Task: estimate the r2SCAN with HSE06 band edges result for Mg vacancy in Mg2GeSe4 in Pnma (site 4c at 0.23 0.25 0.5) (remark: further charges may be stable).
Answer: N_unpaired (q = +2) 0.00, N_unpaired (q = +1) 1, N_unpaired (q = 0) 0.00, N_unpaired (q = -1) 1 and N_unpaired (q = -2) 0.00

Task: estimate the DFT-r2SCAN result for Sc5Mg2Rh2Pd intermetallic in No. 127.
Answer: Sc 3d orbital occupancy per atom 1.8, occupied Sc 3d band centre relative to EF -1.82 eV, Rh 4d orbital occupancy per atom 8.5, occupied Rh 4d band centre relative to EF -2.82 eV, Pd 4d orbital occupancy per atom 9.3 and occupied Pd 4d band centre relative to EF -3.62 eV

Task: estimate the DD-RSH-CAM with spin-orbit coupling result for magnesium cadmium sulfide (MgCd4S5) in No. 82.
Answer: computed E_gap 3.2 eV

Task: estimate the r2SCAN+rVV10 result for amorphous GeTe4 (remark: a learned potential made the glass).
Answer: static dielectric constant 33.1

Task: estimate the HSE03 result for Mg2LaCu2 in I4/mmm.
Answer: cell volume per atom 22 Å^3/atom

Task: estimate the r2SCAN+rVV10 result for NaHgOsO4 in Cmcm.
Answer: average electron effective mass 3.90 m_e

Q: What does DFT-PBEsol give for MgHg4STe4 in No. 119 (+1.5% biaxial strain in the (001) plane, other dimensions held) (remark: without LO-TO splitting)?
A: The highest phonon wavenumber at q = 0 (without LO–TO splitting) is 255 1/cm.

Q: What does SCAN+rVV10 give for nickel gallium silicide (Ni2GaSi) in No. 123?
A: The density of electronic states g(E) within roughly 0.2 eV on either side of the Fermi level is 0.236 states/eV per atom and the average Fermi velocity is 8.108 10⁵ m/s.

Q: What does DFT-r2SCAN give for a dilute Au solute in Bi2Ir2O7 in Fd-3m (remark: it replaces Bi)?
A: The enthalpy of solution at saturation is 0.74 eV and the solute misfit volume is -3.8 Å³ per solute atom.

Task: estimate the DFT-r2SCAN result for bismuth aluminum oxide (Bi5Al2O12) in No. 12.
Answer: ΔEf -1.7 eV per atom

Task: estimate the DFT-r2SCAN result for bismuth scandium oxide (Bi3ScO7) in No. 20.
Answer: ωp 0.56 eV, root-mean-square Fermi velocity 1.78 ×10⁵ m/s, resistivity–mean free path product (ρλ) 300 ×10⁻¹⁶ Ω m², ħω_p,min 0.29 eV, ħω_p (max) 0.80 eV and best-axis ρλ 163 ×10⁻¹⁶ Ω m²

Task: estimate the DFT-r2SCAN result for Ti3Mn2Rh intermetallic in No. 123.
Answer: shortest Ti–Mn bond length 2.55 Å and shortest Ti–Rh bond length 2.67 Å